Calculated properties

Heusler Pd2TiSn in Fm-3m / optB88-vdW / formation energy -0.58 eV per atom
CsNa2TlI4 in P2/m, No. 10 / r²SCAN+rVV10 / formation energy -1.32 eV per atom
potassium dithioferrate in C2/c, No. 15 / DFT-r2SCAN / formation energy -1.04 eV per atom
Rb3Ti3O(PO4)3(P2O7) in Pca21 / revPBE / formation energy -2.38 eV per atom
SnGe2Si5 in R3m / optPBE-vdW / formation energy 0.09 eV per atom
InSbV2O8 in P2, No. 3 / DFT-HSE06 / formation energy -1.96 eV per atom
HgTa2O6 in Imm2 / r²SCAN+rVV10 / formation energy -2.50 eV per atom
BiSbS3 in C2/m, No. 12 / DFT-HSE06 (remark: doubtful: it includes the strain energy of another functional's geometry) / formation energy 0.32 eV per atom
ZnAl8 in I4/mmm, No. 139 / DFT-r2SCAN / formation energy 0.02 eV per atom
TiGe2F8 in C2/m, No. 12 / r²SCAN+U+rVV10 / formation energy -2.81 eV per atom
Hf8Cd2Al2N5 in P3m1 / DFT-r2SCAN / formation energy -1.24 eV per atom
Sc4ZrCu5 in P4/mmm, No. 123 / DFT-r2SCAN / formation energy -0.23 eV per atom
ScMgIrCu in F-43m, No. 216 / DFT-r2SCAN / formation energy -0.52 eV per atom
Ba3AlN3 in P-1 / DFT-HSE06 / formation energy -0.72 eV per atom
C9H10N4O3 in P-1, No. 2 / r²SCAN+rVV10 / formation energy -0.17 eV per atom
Sr3Mn2MoO9 in P-3m1 / r²SCAN+U / formation energy -2.63 eV per atom
jacobsite (Mn ferrite), on the r2SCAN+U structure / RPA (remark: from α-Mn, ferromagnetic bcc Fe and O₂ molecules) / formation energy -1.82 eV per atom; vs observed: formation enthalpy = -1229 kJ/mol (298 K)
Ti8V in I4/mmm, No. 139 / PET-OMat-S (machine-learned potential) / formation energy 0.09 eV per atom
BaInPdCd in R3m / DFT (LDA) / formation energy -0.48 eV per atom
NiAsSe in P213, No. 198 / r²SCAN+rVV10 / formation energy -0.34 eV per atom
GdCo2In in Pmma, No. 51 / DFT-r2SCAN / formation energy -0.27 eV per atom
Y2W2O9 in P-1, No. 2 / DFT-r2SCAN / formation energy -2.98 eV per atom
ordered Ti2Se0.5S0.5 in P-6m2, No. 187 / DFT-r2SCAN / formation energy -0.96 eV per atom
Nb2V3Ga in P63/mmc / DFT-r2SCAN / formation energy -0.19 eV per atom
Lu2Pt3PdGa2 in P3m1, No. 156 / MS-B86bl (remark: doubtful: it includes the strain energy of another functional's geometry) / formation energy -1.05 eV per atom
MnRuAuAl in F-43m, No. 216 / DFT-HSE06 / formation energy -0.43 eV per atom
Ag3RhHfO5 in Cmcm / DFT-r2SCAN / formation energy -1.31 eV per atom
Mn2ZnN in Cmcm, No. 63 / DFT-r2SCAN / formation energy -0.39 eV per atom
α-cadmium indium selenide / r²SCAN+rVV10 / formation energy -0.71 eV per atom
mercury(I) sulfate in P2/c, No. 13 / optB88-vdW / formation energy -0.99 eV per atom; vs observed: formation enthalpy = -743.1 kJ/mol (monoclinic, 298 K)
Li5SbTe in I41md, No. 109 / r²SCAN+rVV10 / formation energy -0.90 eV per atom
Sc2SnSe2S2 in Cm / DFT-r2SCAN / formation energy -1.58 eV per atom